| crystal | space group | method | result |
|---|---|---|---|
| Pt2SiGe3 | P3m1 | optB88-vdW | cell volume V 134.5 Å³; number of atoms in the cell 6 |
| cubic Fe22ScB6 | Fm-3m | r2SCAN | unit cell volume 1234 Å³; number of formula units Z 4 |
| triclinic Mo2RhCsTe6 | P-1 | r2SCAN+rVV10 | unit cell volume 667.0 Å³; number of formula units Z 2; volume per atom 33.35 Å³ |
| CdMg4SSe4 | Imm2 | r2SCAN | unit cell volume 520.3 Å³; number of formula units Z 2; volume per atom 26.01 Å³ |
| Ca3PbO | P63/mmc | HSE06 | unit cell volume (10 atoms) 237.1 Å³ |
| triclinic InPtFeO5 | P1 | r2SCAN+U | unit-cell volume (64 atoms) 718.1 Å³; volume per atom 11.22 Å³ |
| Ti5ZnGa2 | I4/mmm | PBEsol | conventional cell volume 245.9 Å³; number of formula units Z 2 |
| tetragonal silver bismuth tungstate | I-4 | MACE-MPA-0 (machine-learned potential) | unit cell volume 338.2 Å³; number of atoms in the cell 24; volume per atom 14.09 Å³ |
| rhombohedral Rh3CuLi2S6 | R-3 | PET-OMat-S (machine-learned potential) | unit cell volume (hexagonal axes, 36 atoms) 562.3 Å³ |
| orthorhombic FeCa3O5 | Immm | r2SCAN+U | unit cell volume 225.5 Å³; number of atoms in the cell 18 |
| tetragonal CuY2Ca | P4/mmm | TM | volume of the conventional unit cell (4 atoms) 113.1 Å³ |
| L10 HgPd | - | PBEsol | unit-cell volume (2 atoms) 34.14 Å³ |
| tetragonal MgLi2GeS4 | I-4 | BLYP | unit cell volume 355.4 Å³; number of formula units Z 2; volume per atom 22.21 Å³ |
| hexagonal Fe2Mn3Si3 | P63/mcm | r2SCAN | unit cell volume (16 atoms) 194.9 Å³ |
| tetragonal Hf3Ba4O10 | I4/mmm | r2SCAN | cell volume V 525.8 Å³; number of formula units Z 2 |
| tetragonal NbCo2BaN3 | P-4m2 | r2SCAN | unit cell volume (Z = 4) 401.5 Å³ |